First-principles data

| Crystal | Symmetry | Theory | Volume of the unit cell (hexagonal axes, Z = 3) [Å³] |
|---|---|---|---|
| Li4Al3Te6I | R3 | r2SCAN | 1277 |